DFT-r2SCAN run on MgO (Fm-3m), temperature: 300 finished: max. principal κL (300 K, BTE, r2SCAN) = 58.23 W/(m K), directionally averaged lattice thermal conductivity κl at room temperature for a monoisotopic composition (Peierls–Boltzmann equation, r2SCAN) = 66.47 W/(m K), τ_4ph⁻¹/τ_tot⁻¹ for heat-carrying modes (r2SCAN-BTE, T = 300 K) = 10.3 %, r2SCAN BTE mean free path Λ50 at 50% thermal conductivity accumulation at room temperature = 43.5 nm, κL along a at room temperature (BTE, r2SCAN) = 58.23 W/(m K), phonon thermal conductivity along b at room temperature from r²SCAN Boltzmann transport calculations = 58.23 W/(m K) [experiment: thermal conductivity = 36 W/(m K) (cubic)]
DFT-r2SCAN run on VMnCo3Si (R3m) finished: largest local moment = 3.64 μB, magnetization = 0.99 T, Fermi-level spin polarization magnitude = 49 %
DFT-HSE06 run on AgCu2F5 (Cmcm, orthorhombic) finished: electronic part of the relative permittivity (εel) = 2.63, n = 1.62, n_max − n_min = 0.105, sub-gap reflectivity R = 0.056, high-frequency polarizability α∞ = 8.57 Å³ per formula unit
DFT-r2SCAN run on LaAlSn2 (P4/mmm, tetragonal) finished: density of states at the Fermi level = 0.43 per eV per atom
DFT-r2SCAN run on cotunnite HfO2 finished: m*h,∥c = 1.4 m0, b-axis hole effective mass = 1.4 m0, hole mass along the a-axis = 2.9 m0
r2SCAN+U run on α-CuMoO4 (remark: the magnetic order is undecided) finished: largest local moment = 0.76 μB, magnetization = 0.14 T, energy advantage of parallel spin alignment over the best alternative arrangement = 0.0 meV per magnetic atom
N12 run on SrRhIrGe2 (I-4m2) finished: cell volume per atom = 18.4 Å^3/atom
r2SCAN+U+rVV10 run on MnC2O4·2H2O (C2/c) finished: E_above_hull = 49 meV per atom, ρ = 2.45 g/cm^3